Calculated properties

Within r²SCAN+rVV10 with HSE06 band edges, Ta(110) on a GaP(110) substrate (remark: this method failed a lab check: a barrier's change between two metals on one substrate) is found to have a φ$_{Bn}$ of 1.08 eV and a φ$_{Bp}$ of 1.13 eV.

The point defect Te$_{i}$ in Cd$_{3}$HgTe$_{4}$ (No. 215) (in the growth that favours it most) was studied in r²SCAN+rVV10 with HSE06 band edges, where its E$_{f}$(q = +4, E$_{F}$ = E$_{VBM}$) equals 2.25 eV, its E$_{f}$(q = +3, E$_{F}$ = E$_{VBM}$) equals 1.79 eV, its E$_{f}$(q = +2, E$_{F}$ = E$_{VBM}$) equals 1.31 eV, its E$_{f}$(q = +1, E$_{F}$ = E$_{VBM}$) equals 1.49 eV and its E$_{f}$(q = 0, E$_{F}$ = E$_{VBM}$) equals 1.78 eV.

Zn$_{16}$PdZr$_{2}$ (No. 160) was studied in r2SCAN meta-GGA, where its resistivity–mean free path product along the worst axis equals 21.3 ×10⁻¹⁶ Ω m².

Within r2SCAN meta-GGA, Sc3CSb (Cmmm) is found to have a modulus of elasticity in shear of 62.7 GPa, a Young's modulus of 154 GPa, a Poisson's ratio σ of 0.22, a density ρ of 4.72 g/cc, a bulk modulus (K) of 92.8 GPa and a universal anisotropy index A^U of 0.42.

Li on Cd's site in Na14Cd2O9 (P-3) was studied in r²SCAN with HSE06 band edges (remark: further charges may be stable), where its unpaired electron count at charge 0 equals 1 and its unpaired electron count at charge -1 equals 0.00.

A disordered solid solution of Zn(V$_{x}$Al$_{1-x}$)$_{2}$O$_{4}$ (x = 0.75) (No. 88) was studied in HSE06 hybrid DFT, where its calculated band gap E$_{g}$ equals 2.81 eV.

AlTi$_{3}$O (No. 63) was studied in r2SCAN meta-GGA, where its EFG V$_{zz}$ (Al) equals 3.21 ×10²¹ V/m², its (V$_{xx}$ − V$_{yy}$)/V$_{zz}$ at the Al site equals 0.45, its magnitude of C$_{Q}$(Al) equals 11.4 MHz, its highest Al NQR frequency equals 3.29 MHz, its EFG V$_{zz}$ (O) equals -1.19 ×10²¹ V/m² and its (V$_{xx}$ − V$_{yy}$)/V$_{zz}$ at the O site equals 0.08.

Within r²SCAN+rVV10, C$_{6}$H$_{2}$Br$_{2}$ClF (No. 14) is found to have an average Bader charge of C of 0.11 e, an average Bader charge of H of 0.12 e, an average Bader charge of Br of -0.03 e, an average Bader charge of Cl of -0.19 e and an average Bader charge of F of -0.68 e.

Zn$_{2}$NiSr (No. 63) was studied in r2SCAN meta-GGA, where its magnitude of C$_{Q}$(Ni) equals 10.2 MHz, its highest Ni NQR frequency equals 5.10 MHz, its EFG V$_{zz}$ (Zn) equals 5.73 ×10²¹ V/m², its (V$_{xx}$ − V$_{yy}$)/V$_{zz}$ at the Zn site equals 0.37, its magnitude of C$_{Q}$(Zn) equals 16.9 MHz and its highest Zn NQR frequency equals 4.95 MHz.

InGaO2 (R-3m) was studied in r2SCAN meta-GGA, where its reflectivity (450 nm) equals 46 %, its reflectivity (550 nm) equals 39 %, its reflectivity (633 nm) equals 35 % and its reflectivity (650 nm) equals 35 %.

Within r²SCAN+rVV10, Sn$_{2}$MgK$_{2}$S$_{6}$ (No. 12) is found to have a root-mean-square displacement of tin atoms along a at 298 K of 0.083 Å, a √⟨u_b²⟩ of Sn at 298 K of 0.083 Å, an rms displacement of Sn along c at 298 K of 0.112 Å, a root-mean-square displacement of sulfur atoms along a at 298 K of 0.096 Å, a √⟨u_b²⟩ of S at 298 K of 0.094 Å and an rms displacement of S along c at 298 K of 0.107 Å.

Within r²SCAN+rVV10, BaAg2SiSe3S (Cm) is found to have a m*$_{DOS}$ (electrons) of 0.20 mₑ, a N$_{C}$ (300 K) of 2.3e+18 cm⁻³, an energy difference between the first and second conduction bands of 1.79 eV, a hole effective mass of 0.46 mₑ, a density-of-states mass m$_{d}$* for holes of 0.46 mₑ and a N$_{V}$ (300 K) of 7.9e+18 cm⁻³.

Within r²SCAN+U+rVV10, a CdI2-type CoBr$_{2}$(10-10) slab (top layer Br, then Co, from the bulk band edges) is found to have a CBM depth below vacuum of 4.70 eV.

Within r²SCAN with HSE06 band edges, the point defect As$_{Ge}$ in α-cristobalite GeO$_{2}$ (No. 92) is found to have a charge-state transition level (+/−) referenced to the VBM of 3.97 eV and a charge-state transition level (+/−) under the CBM of 1.48 eV.

Sn$_{3}$PdRh$_{2}$Y$_{3}$ (No. 189) was studied in r2SCAN meta-GGA, where its resistivity temperature coefficient α at 300 K equals 0.35 % per K, its resistivity ρ at T = 77 K equals 6.2 μΩ-cm, its 300 K resistivity of a 8 nm line along the most conductive of the three axes equals 26 μΩ-cm, its current-weighted MFP at 300 K equals 8.1 nm, its Drude lifetime τ$_{D}$ at T = 300 K equals 13 fs and its electronic thermal conductivity LσT at 300 K (Wiedemann–Franz) equals 23 W/m-K.

Within HSE06+SOC, pyrite-type FeSe$_{2}$ is found to have a Seebeck coefficient α at 900 K without doping of -705 μV/K.